SevenNet-l3i5 (machine-learned potential) gives LaMnRuP₂ in C2 a unit cell volume (Z = 6) of 515.8 Å³.
PET-OMat-S (machine-learned potential) gives K₂NaSmCl₆ in Fm-3m a cell volume (40 atoms) of 1275 Å³.
DFT-PBEsol gives Ga5N3Sb2 in R3m a volume of the conventional unit cell (hexagonal axes) of 492.1 Å³ and a number of formula units Z of 3.
DFT (r2SCAN) gives Sb₂RuFeO₆ in P4/mmm a cell volume (10 atoms) of 119.5 Å³ and a volume per atom of 11.95 Å³.
vdW-DF-cx predicts that Li₂ZnBr₃Cl in Cm has a unit cell volume (Z = 2) of 369.7 Å³.
DFT (r2SCAN) predicts that Rb2CsTeH in P4/mmm has a volume of the conventional unit cell (Z = 1) of 187.8 Å³ and a volume per atom of 37.57 Å³.
DFT-PBEsol predicts that Zr₂CuAg₃Si₄ in C222 (remark: doubtful: it relaxed to a cell whose proportions differ from the given one's by over 8%) has a unit cell volume of 319.5 Å³ and a number of atoms in the cell of 20.
DFT-PBEsol gives Hf₂TiN₂O in I4/mmm a conventional cell volume (Z = 2) of 129.4 Å³.
vdW-DF-cx gives InAl₃P₃Sb in Amm2 a volume of the conventional unit cell of 379.5 Å³ and a number of atoms in the cell of 16.
r2SCAN+U predicts that LiMn(CO₃)₂ in P-1 has a unit cell volume of 93.00 Å³, a number of atoms in the cell of 10 and a volume per atom of 9.300 Å³.
DFT (r2SCAN) predicts that CaScLi₂Ga₂ in P-3m1 has a unit-cell volume of 124.3 Å³ and a number of formula units Z of 1.
MS-PBEl gives Ba₂ZnO₃ in Immm a volume of the conventional unit cell (Z = 2) of 216.0 Å³ and a volume per atom of 18.00 Å³.
DFT (r2SCAN) predicts that NaNi₅Ge₃ in P4/mmm has a unit cell volume of 121.7 Å³ and a number of atoms in the cell of 9.
DFT (LDA) predicts that CuSnSb2 in Cmmm has a conventional cell volume (Z = 2) of 187.0 Å³.
MS-B86bl predicts that Ba₅Bi₂O₂ in P4/mmm has a unit cell volume (Z = 1) of 315.5 Å³ and a volume per atom of 35.06 Å³.
r2SCAN+rVV10 predicts that CaBePCl in P-3m1 has a volume of the conventional unit cell of 158.7 Å³, a number of atoms in the cell of 8 and a volume per atom of 19.84 Å³.
DFT (r2SCAN) gives Ga₈C in C2 a volume of the conventional unit cell of 1976 Å³ and a number of atoms in the cell of 108.
DFT (r2SCAN) gives Ti₆GaC in R-3 a cell volume (hexagonal axes) of 372.7 Å³ and a number of formula units Z of 3.
optB88-vdW predicts that La₂PTe in P4/mmm has a volume of the conventional unit cell (Z = 1) of 124.9 Å³.
PET-MAD-S 1.6 (machine-learned potential) gives RbBe₄As₃ in C2/m a cell volume (Z = 2) of 285.8 Å³ and a volume per atom of 17.86 Å³.
DFT-PBEsol gives Ca₃Mg₃Zn₂ in P-62m a volume of the conventional unit cell (Z = 1) of 209.1 Å³.
hybrid DFT (HSE06) gives SrSnO₃ in C2/m a unit cell volume (Z = 4) of 297.0 Å³.
rSCAN predicts that PdGa₂ in I4/mcm has a unit-cell volume of 196.3 Å³, a number of atoms in the cell of 12 and a volume per atom of 16.36 Å³.
DFT (LDA) gives Mg₂CdCuZn₄O₈ in Pm a unit cell volume (Z = 1) of 189.5 Å³.